Computed values

Task: estimate the DFT-r2SCAN result for LaAu6Ga4 in P-6m2 (remark: metallic, and in good metals electrons carry most of the heat).
Answer: Pugh ratio (K/G) 3.98, compressional wave velocity 3.43 km s⁻¹, transverse speed of sound 1.49 km s⁻¹, mean sound speed 1.68 km s⁻¹, T<sub>Debye</sub> 189 K and glass limit of κ<sub>lat</sub> 0.51 W/mK

Q: What does r2SCAN+rVV10 give for Pm-3m CoGa(110) on Fm-3m TiC(100)?
A: The work of interfacial separation is 2.28 J m⁻², the shortest distance across the interface is 1.98 angstrom and the Φ(film) − Φ(substrate) is 0.351 eV.

Task: estimate the r2SCAN+D4 result for Sb<sub>8</sub>Te<sub>3</sub> in R-3m, rhombohedral.
Answer: shear modulus of elasticity 22 GPa and tensile modulus 55 GPa

Q: What does r2SCAN+U+rVV10 shifted to the HSE06 gap give for BaCl<sub>8</sub>CrSn<sub>2</sub> in P-1, triclinic?
A: The refractive index at 589 nm in a direction 25° from the a axis is 1.90, the n (λ = 589 nm, E at 34° to b) is 1.93 and the refractive index at 21° from [001] at a wavelength of 589 nm is 1.95.